DFT results

With r²SCAN, we obtain for GeHfRh<sub>4</sub>Zn<sub>2</sub> in P4/mmm a unscreened plasma energy of free electrons of 3.31 eV, a least unscreened plasma energy over polarisations of 3.09 eV, a lowest plasmon of 17.58 eV, a sunlight absorbed by an opaque piece of 48 %, a daylight through a 10 nm film of 19 % and a width of hyperbolic range of 0.00 eV.
With r²SCAN, we obtain for In<sub>5</sub>ZnZr<sub>2</sub> in Pbam a unscreened plasma energy of free electrons of 5.24 eV, a least unscreened plasma energy over polarisations of 5.11 eV, a lowest plasmon of 13.03 eV, a sunlight absorbed by an opaque piece of 40 %, a daylight through a 10 nm film of 15 % and a width of hyperbolic range of 0.00 eV.
With r²SCAN, we obtain for AlCuRhZr in F-43m a unscreened plasma energy of free electrons of 4.19 eV, a lowest plasmon of 15.17 eV, a sunlight absorbed by an opaque piece of 49 %, a daylight through a 10 nm film of 28 % and a mean interband ε2 from 800 to 2500 nm of 21.
With r²SCAN, we obtain for MgRh<sub>4</sub>Zr<sub>3</sub> in R-3m a unscreened plasma energy of free electrons of 4.63 eV, a least unscreened plasma energy over polarisations of 4.43 eV, a lowest plasmon of 12.82 eV, a sunlight absorbed by an opaque piece of 47 %, a daylight through a 10 nm film of 36 % and a width of hyperbolic range of 0.00 eV.
With r²SCAN, we obtain for Au<sub>4</sub>Sc<sub>3</sub>Si<sub>4</sub> in Immm a unscreened plasma energy of free electrons of 2.76 eV, a least unscreened plasma energy over polarisations of 1.95 eV, a lowest plasmon of 15.47 eV, a sunlight absorbed by an opaque piece of 48 %, a daylight through a 10 nm film of 21 % and a width of hyperbolic range of 0.00 eV.
Calculations on Mg3Ni2Rh in P-3m1 with r²SCAN yield a unscreened plasma energy of free electrons of 4.79 eV, a least unscreened plasma energy over polarisations of 4.68 eV, a lowest plasmon of 14.86 eV, a plasmonic quality −ε1/ε2 at 633 nm of 0.80, a sunlight absorbed by an opaque piece of 36 % and a daylight through a 10 nm film of 35 %.
With r²SCAN, we obtain for InIrSc in P-62m a unscreened plasma energy of free electrons of 3.52 eV, a least unscreened plasma energy over polarisations of 3.31 eV, a lowest plasmon of 12.31 eV, a sunlight absorbed by an opaque piece of 48 %, a daylight through a 10 nm film of 26 % and a width of hyperbolic range of 0.00 eV.
With r²SCAN, we obtain for AgGa<sub>4</sub>Y<sub>2</sub>Zn<sub>3</sub> in P-4m2 a unscreened plasma energy of free electrons of 5.00 eV, a least unscreened plasma energy over polarisations of 4.76 eV, a lowest plasmon of 13.58 eV, a plasmonic quality −ε1/ε2 at 633 nm of 0.14, a sunlight absorbed by an opaque piece of 38 % and a daylight through a 10 nm film of 21 %.
Calculations on AlRhZr in P-62m with r²SCAN yield a unscreened plasma energy of free electrons of 3.42 eV, a least unscreened plasma energy over polarisations of 2.53 eV, a lowest plasmon of 16.72 eV, a sunlight absorbed by an opaque piece of 44 %, a daylight through a 10 nm film of 17 % and a width of hyperbolic range of 0.00 eV.
Calculations on Ba<sub>2</sub>Ge<sub>3</sub> in Imm2 with r²SCAN yield a unscreened plasma energy of free electrons of 2.91 eV, a least unscreened plasma energy over polarisations of 1.40 eV, a lowest plasmon of 11.05 eV, a sunlight absorbed by an opaque piece of 60 %, a daylight through a 10 nm film of 41 % and a width of hyperbolic range of 0.57 eV.
With r²SCAN, we obtain for CaPdSn4 in P21/m a unscreened plasma energy of free electrons of 4.54 eV, a least unscreened plasma energy over polarisations of 4.07 eV, a lowest plasmon of 13.31 eV, a plasmonic quality −ε1/ε2 at 633 nm of 0.70, a sunlight absorbed by an opaque piece of 28 % and a daylight through a 10 nm film of 19 %.
Calculations on C<sub>4</sub>MoNbZr<sub>2</sub> in R3m with r²SCAN yield a unscreened plasma energy of free electrons of 3.64 eV, a least unscreened plasma energy over polarisations of 3.54 eV, a lowest plasmon of 22.00 eV, a plasmonic quality −ε1/ε2 at 633 nm of 0.03, a sunlight absorbed by an opaque piece of 46 % and a daylight through a 10 nm film of 34 %.